Computed values

rigid-ion Morse (force field) gives BaCaO2 (P4/mmm, #123) a conventional cell volume of 69.88 Å³, a number of formula units Z of 1 and a volume per atom of 17.47 Å³.

DFT-PBEsol predicts that tetragonal CaBe$_{2}$N$_{2}$ (I4/mcm) has a conventional cell volume (20 atoms) of 206.9 Å³ and a volume per atom of 10.35 Å³.

rVV10 gives triclinic C$_{22}$H$_{12}$S$_{2}$ (P1) a conventional cell volume of 738.2 Å³, a number of atoms in the cell of 72 and a volume per atom of 10.25 Å³.

PET-OMAD-S (machine-learned potential) predicts that Ga2PAs (P3m1) has a conventional cell volume of 85.43 Å³ and a number of formula units Z of 1.

DFT-r2SCAN predicts that cubic Fe$_{3}$Ir (Fm$\bar{3}$m) has a conventional cell volume (16 atoms) of 203.5 Å³.

DFT-r2SCAN predicts that tetragonal LiMnO$_{2}$ (I4$_{1}$/amd) has a conventional cell volume (32 atoms) of 293.1 Å³ and a volume per atom of 9.160 Å³.

DFT-r2SCAN predicts that TlNiF6 (R-3) has a conventional cell volume (hexagonal axes, Z = 3) of 310.0 Å³.

MACE-MPA-0+D3(BJ) (machine-learned potential) predicts that orthorhombic Nb$_{2}$O$_{5}$ (Pmmn) has a conventional cell volume (Z = 2) of 202.9 Å³.

DFT-r2SCAN predicts that Ti4AuZn (P4/mmm) has a conventional cell volume (Z = 1) of 99.00 Å³ and a volume per atom of 16.50 Å³.

DFT-r2SCAN gives Y3AgAl (Cmcm) a conventional cell volume of 521.6 Å³, a number of atoms in the cell of 20 and a volume per atom of 26.08 Å³.

PET-OMat-S (machine-learned potential) gives TiPdSi (Pnma) a conventional cell volume (12 atoms) of 179.4 Å³.

DFT-PBEsol gives tetragonal Co$_{2}$HfSi$_{2}$ (I4/mmm) a conventional cell volume of 129.7 Å³ and a number of formula units Z of 2.